Calculated properties

Within r²SCAN, tetragonal As2AuSc (P4/nmm, No. 129) is found to have an optical reflectivity R at 450 nm of 53 %, an optical reflectivity R at 550 nm of 52 %, an optical reflectivity R at 633 nm of 57 % and an optical reflectivity R at 650 nm of 58 %.

Cs3SbF6 (R3) was studied in r2SCAN+SOC, where its r2SCAN gap with SOC equals 4.97 eV.

LaCu6P2 (P4/mmm) was studied in r²SCAN, where its imaginary part of the interband dielectric function at 0.5 eV equals 26, its imaginary part of the interband dielectric function at 0.75 eV equals 29, its imaginary part of the interband dielectric function at 1 eV equals 26, its imaginary part of the interband dielectric function at 1.25 eV equals 17, its imaginary part of the interband dielectric function at 1.5 eV equals 18 and its imaginary part of the interband dielectric function at 2 eV equals 14.

monoclinic Mg4PtSn (C2/c, No. 15) was studied in r²SCAN, where its computed SOC-corrected band gap equals 0.00 eV.

Within PBEsol, cubic AlMgNbO6Sr (F-43m, No. 216) is found to have a m_e* of 0.38 mₑ.

Within r²SCAN, tetragonal LaSnY (I4/mmm, No. 139) is found to have a principal EFG component V_zz at the La site of -1.62 ×10²¹ V/m², a lanthanum electric field gradient (EFG) asymmetry parameter of 0.00, a magnitude of the La quadrupole coupling constant of 8.07 MHz, a highest-frequency La NQR line of 1.73 MHz, a principal EFG component V_zz at the Y site of 4.30 ×10²¹ V/m² and an yttrium electric field gradient (EFG) asymmetry parameter of 0.94.

tetragonal CoRh2Ta (P4/mmm, No. 123) was studied in r2SCAN+SOC, where its orbital moment per Ta atom (M ∥ c) equals -0.013 Bohr magnetons, its orbital moment per Co atom (M ∥ c) equals 0.086 Bohr magnetons and its Co orbital magnetic moment (spin quantization axis along a) equals 0.081 Bohr magnetons.

hexagonal GeLa3LiS7 (P6_3, No. 173) was studied in r²SCAN, where its energy above the hull (EAH) equals 0.0 meV per atom, its cohesive energy equals 5.10 eV per atom and its density equals 4.37 g/cc. When GeLa3LiS7 (P63) is measured, the density is 4.442 g/cm³ (hexagonal, X-ray density).

Within r2SCAN+rVV10, monoclinic C4H11NO4 (P2_1, No. 4) is found to have a nitrogen 2p occupation number per atom of 4.0 and a centroid of the occupied N 2p PDOS (E_VBM = 0) of -6.96 eV.

Within HSE06, monoclinic Al3AsIn4P6 (Cm, No. 8) is found to have a computed smallest valence-to-conduction band gap at the same k-point of 2.216 eV.

Within r2SCAN+rVV10 with HSE06 band edges, a SnO2 (110)/Ca3GeO (121) stack is found to have a valence band offset E_v(film) − E_v(substrate) of -3.78 eV and a conduction band offset E_c(film) − E_c(substrate) of -1.54 eV.

Within r²SCAN, Ag2ScRuO5 (Pnma) is found to have a magnetic moment per atom of 0.0 Bohr magnetons per atom.

the Cr (100)/1L GeSe contact was studied in r2SCAN+rVV10 with HSE06 band edges (remark: the sheet didn't stay whole; this method failed a lab check: a barrier's change between two contacts, against spectra), where its φ_Bn equals 0.20 eV and its φ_Bp equals 1.67 eV.

monoclinic C8H3NOS2 (P2_1/c, No. 14) was studied in r2SCAN+rVV10, where its computed minimum vertical gap between the valence and conduction bands equals 3.00 eV.

orthorhombic B3ScTa (Cmcm, No. 63) was studied in r²SCAN, where its CIE L* equals 72, its a* equals 0.00, its CIE 1976 b* coordinate equals -1 and its chroma C* equals 1.

rhombohedral Al2Ga2N5Sb (R3m, No. 160) was studied in HSE06, where its computed band gap equals 0.0 eV.

Within TM, Au2Ge2BiSb (Pm) (remark: doubtful: it includes the strain energy of another functional's geometry) is found to have an enthalpy of formation of 0.1 eV per atom.

Within rMS-RPBEl, face-centered cubic Zr is found to have a N(E) within ~0.2 eV of E_F of 1.478 states/eV per atom and a Fermi-surface average of v_F of 4.831 10⁵ m/s.

Within r2SCAN+SOC, electrons in CuBe2GaTe4 (I-42m) (remark: The undoped crystal's own electrons and holes change the coefficient by 10 μV/K or more up to 10¹⁸ per cm³ at 900 K, and the second set's often at heavier doping and lower temperature too. Those values hang on the gap, and on giving electrons and holes the same relaxation time. r2SCAN usually makes a gap too narrow. HSE06 gives these bands a gap of 1.37 eV) is found to have a (PF/τ)_max (300 K) of 3.3 ×10¹⁰ W/(m K² s), a (PF/τ)_max (600 K) of 13 ×10¹⁰ W/(m K² s) and a (PF/τ)_max (900 K) of 25 ×10¹⁰ W/(m K² s).

tetragonal CaCuGaGe2 (I-4m2, No. 119) was studied in r²SCAN, where its CIE L* equals 79, its a* equals -5, its CIE 1976 b* coordinate equals -1 and its chroma C* equals 5.

Within HSE06+SOC, tetragonal Cd2GeP4Sn (I-4, No. 82) is found to have an intrinsic σ/τ along the a axis at 900 K of 0.00057 ×10¹⁸ per Ω m s and a ratio of c-axis electrical conductivity to relaxation time at 900 K without doping of 0.00060 ×10¹⁸ per Ω m s.

Within r²SCAN, tetragonal CaH4Rb2 (I4/mmm, No. 139) is found to have a position of the strongest Raman peak of 961 cm⁻¹, a percentage contribution of the strongest mode to the total integrated Raman intensity of 67, a Raman efficiency of the strongest peak of 24 ×10⁻⁹ per cm per sr, a total Raman efficiency S_tot of 36 ×10⁻⁹ per cm per sr and a mean optical dielectric constant of 2.79.

Within PET-OMat-S (machine-learned potential), cubic BaSi2 (P4_332, No. 212) ((001)-plane biaxial strain: +2.4%) is found to have a lowest ω_opt(Γ) (< 0 if imaginary) of 55.98 cm⁻¹.

ScZrPd3 (C2/m) was studied in r²SCAN, where its 3d-projected local density of states at the Fermi level per eV per scandium atom equals 0.43, its 4d-projected local density of states at the Fermi level per eV per zirconium atom equals 0.98 and its 4d-projected local density of states at the Fermi level per eV per palladium atom equals 0.14.

fluckite (CaMn(HAsO4)2·2H2O) was studied in r2SCAN+U+rVV10, where its arsenic 4p occupation number per atom equals 1.2, its centroid of the occupied As 4p PDOS (E_VBM = 0) equals -5.99 eV, its oxygen 2p occupation number per atom equals 5.0 and its centroid of the occupied O 2p PDOS (E_VBM = 0) equals -4.05 eV.

Within PBEsol, wurtzite-stannite Ag2S4SiZn is found to have an aggregate shear-wave velocity V_S of 2.225 km/s and a Debye temperature from elastic wave velocities of 274.1 K.

SrHf0.5Ti0.5O3/Sr0.5Pb0.5TiO3 on SrHf0.5Ti0.5O3(001) was studied in a dielectric-dependent hybrid+SOC (remark: this method failed a lab check: barrier for electrons), where its conduction band offset E_c(second layer) − E_c(first layer) equals -0.910 eV.

Within r2SCAN+SOC, VFe14Co (Cmmm) is found to have a V orbital magnetic moment (spin quantization axis along a) of -0.025 Bohr magnetons, a Co orbital magnetic moment (spin quantization axis along a) of 0.065 Bohr magnetons, an orbital moment μ_L of V for b-axis magnetisation of -0.024 Bohr magnetons and an orbital moment μ_L of Co for b-axis magnetisation of 0.062 Bohr magnetons.

orthorhombic Gd3O6Y (Cmc2_1, No. 36) was studied in r²SCAN, where its Curie-Weiss temperature θ_CW equals -20 K.

tetragonal As4CdGe2Mg (I-4, No. 82) (absolute temperature 300 K) was studied in r2SCAN+rVV10, where its κ_ph ∥ a equals 8.6 W/mK, its b-axis lattice thermal conductivity equals 8.6 W/mK and its phonon thermal conductivity parallel to c equals 8.0 W/mK.

Within PBEsol, tetragonal CdGeN2 (I-4m2, No. 119) is found to have a cell volume per atom of 20 Å³/atom.

Within r2SCAN+rVV10, Rb2BaU2S7 (I4/mmm) is found to have a principal EFG component V_zz at the Rb site of -0.52 ×10²¹ V/m², a rubidium electric field gradient (EFG) asymmetry parameter of 0.00, a magnitude of the Rb quadrupole coupling constant of 1.67 MHz, a highest-frequency Rb NQR line of 0.833 MHz, a principal EFG component V_zz at the Ba site of -0.44 ×10²¹ V/m² and a barium electric field gradient (EFG) asymmetry parameter of 0.00.